Simulation summary

* half-Heusler HfRhSb (F-43m): r2SCAN closest Hf–Rh contact distance 2.71 angstrom, closest Rh–Sb contact distance 2.71 angstrom
* orthorhombic In$_2$HfF$_{11}$ (Ibam, no. 72): r2SCAN hull distance 83 meV per atom, atomization energy per atom 4.47 eV per atom, density 5.23 g/cm³, ΔH$_f$ (incl. SOC) -2.979 eV per atom
* monoclinic ordered Cd$_{0.5}$Hg$_{0.5}$Se$_{0.75}$S$_{0.25}$ (Pm, no. 6): r2SCAN median ħω of optical transitions 3.605 eV
* amorphous silicon lanthanum boron oxide (La/(Si+La+B) = 0.3, B/(Si+La+B) = 0.09): r2SCAN+rVV10 (remark: a learned potential made the glass) harmonic specific heat at 500 K 0.643 J/g·K, harmonic specific heat at 600 K 0.678 J/g·K
* thortveitite-type magnesium pyroarsenate (C2/m, no. 12), positive charge carriers (holes): r2SCAN + spin-orbit coupling S (600 K, doping 1e+18 cm⁻³) 777 μV/K, S (600 K, doping 1e+19 cm⁻³) 578 μV/K, S (600 K, doping 1e+20 cm⁻³) 382 μV/K, S (600 K, doping 1e+21 cm⁻³) 195 μV/K
* monoclinic zirconium dioxide, Ca$_{\mathrm{Zr}}$–V$_{\mathrm{O}}$ pair: HSE06 net magnetic moment of the defect with charge 0 0 μB, net magnetic moment of the defect with charge -1 1 μB, net magnetic moment of the defect with charge -2 0 μB
* orthorhombic AgCNS (Pnnm, no. 58), -0.75% biaxial strain in the (001) plane: PBEsol lowest zone-center optical phonon frequency (negative if imaginary) 17.83 1/cm
* trigonal LaMnSbO$_6$ (P312, no. 149), at 300 K: r2SCAN+U κ$_{lat}$ (a axis) 9.2 W/(m K), lattice thermal conductivity along the b axis 9.2 W/(m K), κ$_L$,c 7.2 W/(m K)